r²SCAN gives C₂SeSn₄Te in P6̄m2, #187 a cell volume V of 162.6 Å³ and a number of formula units Z of 1. MACE-MPA-0 (machine-learned potential) gives MgCuO2 in P21/m a cell volume V of 167.3 Å³, a number of formula units Z of 4 and a volume per atom of 10.46 Å³. PET-OMAD-S (machine-learned potential) predicts that Cu3Rh in Pm-3m has a cell volume V of 47.81 Å³ and a number of formula units Z of 1. LDA predicts that IrS2 in P42/mnm has a cell volume V (Z = 2) of 102.7 Å³ and a volume per atom of 17.12 Å³. MACE-MPA-0 (machine-learned potential) gives N₄Sn₃ in I4̄3d, #220 a cell volume V (Z = 4) of 433.8 Å³. r²SCAN predicts that Ba₂H₅Ir in I4mm, #107 has a cell volume V of 262.1 Å³, a number of formula units Z of 2 and a volume per atom of 16.38 Å³. PBE predicts that GeO₄Pb in Cmmm, #65 has a cell volume V of 146.0 Å³ and a number of atoms in the cell of 12. LDA gives AgAl₄ in I4/mmm, #139 a cell volume V (Z = 2) of 157.3 Å³. PET-OMat-S (machine-learned potential) gives LiSTeY in R3̄m, #166 a cell volume V (hexagonal axes, Z = 6) of 604.4 Å³ and a volume per atom of 25.18 Å³. LDA gives cubic perovskite CsF₃Hg a cell volume V of 90.79 Å³ and a number of atoms in the cell of 5. AM05 gives chalcopyrite CuGaS2 in I-42d a cell volume V (Z = 4) of 294.1 Å³. EAM (force field) gives CoMoTi in Ima2, #46 a cell volume V (Z = 4) of 177.9 Å³. SevenNet-l3i5+D3(BJ) (machine-learned potential) gives CaCdCl₆Rb₂ in P4/mmm, #123 a cell volume V (Z = 1) of 295.7 Å³. PBEsol gives As₂La₂SSc₄ in Cm, #8 a cell volume V of 415.1 Å³, a number of formula units Z of 2 and a volume per atom of 23.06 Å³. r²SCAN predicts that rock-salt BaTe in Fm3̄m, #225 has a cell volume V (Z = 4) of 352.6 Å³ and a volume per atom of 44.08 Å³. PBEsol gives Ni₂Si₂Y in I4/mmm, #139 a cell volume V of 145.5 Å³, a number of atoms in the cell of 10 and a volume per atom of 14.55 Å³. PBE gives O₃PbZr in Amm2, #38 a cell volume V (Z = 2) of 150.0 Å³. r2SCAN+rVV10 predicts that Cs₃LaPu₂Te₆ in C2/m, #12 has a cell volume V of 996.5 Å³ and a number of formula units Z of 2. Stillinger-Weber (force field) gives HgSTeZn in Cm, #8 a cell volume V of 421.5 Å³ and a number of formula units Z of 4. HSE06 predicts that CuLaMgP₂ in Cm, #8 has a cell volume V of 207.0 Å³ and a number of formula units Z of 2. r²SCAN predicts that Cu₃S₂ in P1̄, #2 has a cell volume V (Z = 4) of 301.6 Å³. PET-OMat-S (machine-learned potential) gives Al₃GaN₄ in P3m1, #156 a cell volume V of 87.26 Å³, a number of formula units Z of 1 and a volume per atom of 10.91 Å³. r2SCAN+rVV10 predicts that GeO₄W in Pnna, #52 has a cell volume V (Z = 4) of 310.4 Å³. CHGNet 0.3.0+D3(BJ) (machine-learned potential) gives HfSe₄Zr in P4̄m2, #115 a cell volume V of 136.6 Å³ and a number of formula units Z of 1.